Computed values

r2SCAN meta-GGA predicts that RaSr3Pb2 [Pmc21] has a calculated direct gap E_g^dir of 0.30 eV and a calculated band-gap energy (incl. SOC) of 0.15 eV.